Computed values

Within r2SCAN and HSE06, O₅RuS (space group C2/c) is found to have a strongest infrared line of 615 cm-1, a strongest infrared line's intensity of 9919 km/mol, a total infrared intensity of 21472 km/mol and a highest polar longitudinal frequency of 1210 cm-1. GdIS (space group Pmmn) was studied in r2SCAN+rVV10 and HSE06, where its strongest infrared line equals 240 cm-1, its strongest infrared line's intensity equals 494 km/mol, its total infrared intensity equals 942 km/mol and its highest polar longitudinal frequency equals 334 cm-1. Ag₂MnS₆Ti₂ (space group P3̄1m) was studied in r2SCAN+U and PBEsol+U, where its strongest infrared line equals 159 cm-1, its strongest infrared line's intensity equals 6581 km/mol, its total infrared intensity equals 10673 km/mol and its highest polar longitudinal frequency equals 352 cm-1. Within r2SCAN+U and HSE06, YVF6 (space group Fm-3m) is found to have a strongest infrared line of 495 cm-1, a strongest infrared line's intensity of 2760 km/mol, a total infrared intensity of 3399 km/mol and a highest polar longitudinal frequency of 655 cm-1. Within r2SCAN and HSE06, CuF₅Sr (space group C2/c) is found to have a strongest infrared line of 559 cm-1, a strongest infrared line's intensity of 488 km/mol, a total infrared intensity of 1955 km/mol and a highest polar longitudinal frequency of 639 cm-1. Within r2SCAN+U and HSE06, CrMn₅O₈ (space group C2/m) is found to have a strongest infrared line of 478 cm-1, a strongest infrared line's intensity of 1410 km/mol, a total infrared intensity of 9172 km/mol and a highest polar longitudinal frequency of 703 cm-1. NiOSSn (space group P1̄) was studied in r2SCAN and HSE06, where its strongest infrared line equals 516 cm-1, its strongest infrared line's intensity equals 916 km/mol, its total infrared intensity equals 2718 km/mol and its highest polar longitudinal frequency equals 596 cm-1. InMo₂O₈Rb (space group P3̄m1) was studied in r2SCAN, where its strongest infrared line equals 845 cm-1, its strongest infrared line's intensity equals 5293 km/mol, its total infrared intensity equals 8013 km/mol and its highest polar longitudinal frequency equals 976 cm-1. 2H-AgCoO2 (space group P63/mmc) was studied in r2SCAN+U, where its strongest infrared line equals 594 cm-1, its strongest infrared line's intensity equals 1184 km/mol, its total infrared intensity equals 1474 km/mol and its highest polar longitudinal frequency equals 711 cm-1. Ag₂Al₂SSe₃ (space group C2) was studied in r2SCAN, where its strongest infrared line equals 420 cm-1, its strongest infrared line's intensity equals 641 km/mol, its total infrared intensity equals 2331 km/mol and its highest polar longitudinal frequency equals 457 cm-1. 2H-CuFeO2 (space group P63/mmc) was studied in r2SCAN+U and HSE06, where its strongest infrared line equals 346 cm-1, its strongest infrared line's intensity equals 2020 km/mol, its total infrared intensity equals 2641 km/mol and its highest polar longitudinal frequency equals 706 cm-1. Within r2SCAN, ZnTeF6 (space group R-3) is found to have a strongest infrared line of 297 cm-1, a strongest infrared line's intensity of 1781 km/mol, a total infrared intensity of 3589 km/mol and a highest polar longitudinal frequency of 533 cm-1. Cu₂RbSe₄Ta (space group Ama2) was studied in r2SCAN+rVV10 and r2SCAN, where its strongest infrared line equals 290 cm-1, its strongest infrared line's intensity equals 79.0 km/mol, its total infrared intensity equals 394 km/mol and its highest polar longitudinal frequency equals 297 cm-1. Within r2SCAN and HSE06, Cu₃Nb₂O₈ (space group P1̄) is found to have a strongest infrared line of 530 cm-1, a strongest infrared line's intensity of 3115 km/mol, a total infrared intensity of 13785 km/mol and a highest polar longitudinal frequency of 865 cm-1. Within r2SCAN, BaCu₂O₂ (space group I4₁/amd) is found to have a strongest infrared line of 612 cm-1, a strongest infrared line's intensity of 559 km/mol, a total infrared intensity of 1748 km/mol and a highest polar longitudinal frequency of 638 cm-1. Within r2SCAN, NbP₂S₈ (space group P4̄n2) is found to have a strongest infrared line of 458 cm-1, a strongest infrared line's intensity of 781 km/mol, a total infrared intensity of 3123 km/mol and a highest polar longitudinal frequency of 655 cm-1. Within r2SCAN+rVV10 and r2SCAN, GeTe₂ (space group I4̄2d) is found to have a strongest infrared line of 216 cm-1, a strongest infrared line's intensity of 177 km/mol, a total infrared intensity of 357 km/mol and a highest polar longitudinal frequency of 242 cm-1. Within r2SCAN, IKMoO₆ (space group P2₁/c) is found to have a strongest infrared line of 633 cm-1, a strongest infrared line's intensity of 2345 km/mol, a total infrared intensity of 6851 km/mol and a highest polar longitudinal frequency of 970 cm-1. Within r2SCAN+rVV10 and r2SCAN, K2MgCl4 (space group I4/mmm) is found to have a strongest infrared line of 326 cm-1, a strongest infrared line's intensity of 439 km/mol, a total infrared intensity of 1229 km/mol and a highest polar longitudinal frequency of 369 cm-1. RbSr(CO3)F (space group P-6m2) was studied in r2SCAN, where its strongest infrared line equals 1445 cm-1, its strongest infrared line's intensity equals 2462 km/mol, its total infrared intensity equals 3352 km/mol and its highest polar longitudinal frequency equals 1521 cm-1. Ca₂(SO₃)₂·H₂O (space group Pbcn) was studied in r2SCAN, where its strongest infrared line equals 3417 cm-1, its strongest infrared line's intensity equals 1431 km/mol, its total infrared intensity equals 8966 km/mol and its highest polar longitudinal frequency equals 3441 cm-1. Within r2SCAN+U and HSE06, MnO₃S (space group P2₁/c) is found to have a strongest infrared line of 854 cm-1, a strongest infrared line's intensity of 825 km/mol, a total infrared intensity of 2783 km/mol and a highest polar longitudinal frequency of 992 cm-1. KHC₃O₂ (space group P2₁/c) was studied in r2SCAN, where its strongest infrared line equals 1576 cm-1, its strongest infrared line's intensity equals 1177 km/mol, its total infrared intensity equals 2576 km/mol and its highest polar longitudinal frequency equals 3118 cm-1. AlTe (space group P6₃/mmc) was studied in r2SCAN+rVV10 and r2SCAN, where its strongest infrared line equals 261 cm-1, its strongest infrared line's intensity equals 337 km/mol, its total infrared intensity equals 365 km/mol and its highest polar longitudinal frequency equals 293 cm-1.